DFT results

crystal, symmetry, system, method, remark, result
monoclinic K₂CdP₂O₇, C2/c, -, DFT-r2SCAN, -, bulk-to-shear modulus ratio 2.08; speed of sound (longitudinal) 5.20 km s⁻¹; sound velocity v_T (shear mode) 2.81 km s⁻¹; Debye sound velocity v_D 3.14 km s⁻¹; T_D 389 K; theoretical minimum κ_L 1.0 W m-1 K-1
melilite-type Sr₂ZnGe₂OS₆, -, evaluated at temperature T = 600 K, DFT-r2SCAN, -, "single-grain lattice thermal conductivity κ_l (a axis, 100 nm grain) 0.89 W m-1 K-1; intragranular κ_lat along the b axis (grain size 100 nm) 0.89 W m-1 K-1; c-axis lattice thermal conductivity of a single 100 nm grain 0.85 W m-1 K-1"
ScGa7N8, Cm, "Zr on Sc's site, in the growth that favours it most", r2SCAN with HSE06 band edges, further charges may be stable, "E_f(q = +1, E_F = E_VBM) -1.87 eV; E_f(q = 0, E_F = E_VBM) 1.49 eV"
monoclinic BaZnGaF₇, P2₁/c, "terbium dopant on a barium site (Tb(Ba)), in the growth limit that most favours this defect", r2SCAN with HSE06 band edges, -, "E_f(q = +1, E_F = E_VBM) -3.68 eV; E_f(q = 0, E_F = E_VBM) 2.11 eV; E_f(q = -1, E_F = E_VBM) 9.32 eV"
monoclinic Ba₂Al₂Bi₃, C2/m, -, r2SCAN+rVV10, -, average volume per atom 34.9 Å³ per atom
Hf3VFe8, R3m, -, r2SCAN+SOC, -, μ_orb of V (spins ∥ c) -0.080 μB; orbital magnetic moment of vanadium with spins along the a axis -0.065 μB
monoclinic Cs₃AcBi₂Se₆, C2/m, -, r2SCAN+rVV10, -, average volume per atom 35.0 Å³ per atom
monoclinic In₇GaSe₅S₃, Pm, -, SevenNet-0+D3(BJ) (machine-learned potential), -, B_0 32 GPa
orthorhombic BiCuPdSe₃, P2₁2₁2₁, -, DFT-r2SCAN, -, energy above the hull (EAH) 0.0 meV/atom; E_coh 3.35 eV/atom; theoretical density 7.38 g/cm^3; formation enthalpy with spin-orbit coupling -0.337 eV/atom
LiGaGe-type lithium zinc antimonide, -, -, DFT-HSE06, -, calculated smallest direct gap 1.06 eV; calculated energy gap including spin-orbit interaction 0.81 eV; calculated min. direct gap (incl. SOC) 0.87 eV
triclinic C₁₅H₁₅Br₂NO₄, P-1, -, DFT-r2SCAN, -, "E_g (r2SCAN, no SOC) 3.30 eV"
monoclinic RbZnInO₃, P2₁/m, -, r2SCAN shifted to the HSE06 gap, -, refractive index at 589 nm in a direction 22° from the a axis 1.82; refractive index at 589 nm at 41° to the c axis 1.91; refractive index n along [010] at λ = 589 nm 1.93
triclinic Sr₂La₂MgRu₃O₁₂, P1, -, DFT-r2SCAN, -, bulk-to-shear modulus ratio 2.20; speed of sound (longitudinal) 6.44 km s⁻¹; sound velocity v_T (shear mode) 3.43 km s⁻¹; Debye sound velocity v_D 3.83 km s⁻¹; T_D 494 K; theoretical minimum κ_L 1.4 W m-1 K-1
C7Ge4Si, P3m1, -, DFT-PBEsol, without LO-TO splitting, highest-frequency Γ mode without LO–TO splitting 1154 cm⁻¹
monoclinic In₅Sn, C2/m, -, DFT-r2SCAN, -, electric field gradient V_zz at Sn -9.04 ×10²¹ V/m²; electric field gradient asymmetry η at the tin nucleus 0.43
rhombohedral BTe, R-3m, -, r2SCAN+rVV10, without LO-TO splitting, highest-frequency Γ mode without LO–TO splitting 1000 cm⁻¹